DFT results

Formula  Symmetry  Case  Method  Result
trigonal Al2Ni  No. 164  -  GGA-PBEsol  basal-plane ρλ 10.22 10⁻¹⁶ Ω m²; c-axis resistivity scaling figure of merit (ρ0λ) 8.972 10⁻¹⁶ Ω m²
LaCu2O4  C2/c  -  r²SCAN  mean atomic volume 12.0 Å³/atom
rhombohedral AgF3  No. 167  -  r²SCANh  calculated minimum direct band gap 2.05 eV; ρ_calc 4.81 g/cm³
monoclinic C5Th3  No. 5  -  r²SCAN+rVV10  ħω_p (largest principal component) 5.29 eV; plasma frequency spread Δωp (max − min) 2.46 eV
hexagonal CNaY2  No. 194  -  r²SCAN  calculated bandgap energy 0.00 eV
triclinic LiMgNiO6Te  No. 1  double counting: following, kelvin: 600  PBEsol+DMFT at 600 K  share of the density of states projected onto magnetic ions at the poorer edge of that gap 47 %
CdAg  Pm-3m  on the lattice of MgAg  GGA-PBEsol  elastic stiffness constant C44 64.91 GPa; isotropic Poisson ratio (VRH) 0.402
monoclinic Sb2Sr  No. 11  -  r²SCAN  ρ_calc 5.61 g/cm³; energy above the lowest-energy combination of other phases -6 meV atom⁻¹; E_coh per atom 3.10 eV/atom; density of states at the Fermi energy 0.012 per eV per atom